Simulation summary

Sr₃ZnIrO₆ (C2/c) by DFT (r2SCAN) -> effective density of valence states at 300 K 6.7e+19 per cm³, distance to the next valence band of its spin 0.26 eV, distance to the valence top of the other spin 0.20 eV
Ti4ZnN2 (Cmcm) by DFT (r2SCAN) (remark: metallic, and in good metals electrons carry most of the heat) -> electronic thermal conductivity by Wiedemann Franz at 300 K 25 W/(m K), bulk over shear modulus 1.56, longitudinal sound speed 8.06 km/s, transverse sound speed 4.74 km/s, mean sound speed 5.25 km/s, Debye temperature 678 K, minimum lattice thermal conductivity 1.8 W/(m K)
IrCuGa₄ (I422) by DFT (r2SCAN) -> density of states within about 0.2 eV of the Fermi level 0.417 states/eV per atom, Drude plasma energy (mean over directions) 5.848 eV, Drude plasma energy (in the basal plane) 6.107 eV, Drude plasma energy (along c) 5.291 eV, resistivity times mean free path, ρλ (mean over directions) 10.67 10⁻¹⁶ Ω m², resistivity times mean free path, ρλ (in the basal plane) 9.726 10⁻¹⁶ Ω m²
Zr₃RhIr₂Ga₃ (P6̄2m) by DFT (r2SCAN) -> elastic constant (C11) 272 GPa, elastic constant (C12) 124 GPa, elastic constant (C13) 153 GPa, elastic constant (C33) 177 GPa, elastic constant (C44) 88.5 GPa
Sc₃Cu₃GeSi₂ (P6̄2m) by DFT (r2SCAN) -> field gradient Vzz (Sc) 2.09 ×10²¹ V/m², field gradient's asymmetry (Sc) 0.76, quadrupole coupling size (Sc) 11.1 MHz, highest NQR line (Sc) 2.23 MHz, field gradient Vzz (Cu) -1.00 ×10²¹ V/m², field gradient's asymmetry (Cu) 0.01
Ni₂SnSb (P6̄m2) by DFT (r2SCAN) -> reflectance (450 nm) 43 %, reflectance (550 nm) 50 %, reflectance (633 nm) 54 %, reflectance (650 nm) 55 %
GdCoPb₅ (P4/mmm) by PET-OMat-S (machine-learned potential) -> energy of formation -0.03 eV per atom
Ga2GeBi (I-42d) by r²SCAN+rVV10 -> plasma frequency 4.91 eV, rms Fermi velocity 7.02 ×10⁵ m/s, resistivity times mean free path 16.3 ×10⁻¹⁶ Ω m², lowest plasma frequency 4.90 eV, highest plasma frequency 4.92 eV, resistivity times mean free path along best axis 16.0 ×10⁻¹⁶ Ω m²
Cs₂LiOsC₆N₆ (Fm3̄m) by DFT (PBEsol) -> density 3.366 g/cm³, mean distance to the nearest neighbour 1.621 Å, lattice constant a 10.69 Å, mean distance from the Os site to its 6 nearest neighbours 2.018 Å
LiAuGa₂S₄ (I4̄) by DFT (r2SCAN) -> distance to the next valence band 0.02 eV
GeAs4 (R-3m), (11-20) surface by r²SCAN+rVV10 -> work function 4.44 eV
antiperovskite Rb₃AuO by r²SCAN+rVV10 (remark: has imaginary modes; without LO-TO splitting) -> top optical phonon 201 cm⁻¹
HgCd₂Se₂S (Cmc2₁) by r²SCAN+rVV10 -> energy of formation -0.56 eV per atom
Na5AgSi2S7 (C2/c) by DFT (r2SCAN) -> volume 21.7 Å³ per atom
Hf₂CrFe₃ (R3̄m) by DFT (r2SCAN) -> computed band gap with spin-orbit coupling 0.00 eV
Sc₄AsS₄ (I4/m) by SevenNet-0 (machine-learned potential) -> volume 20.5 Å³ per atom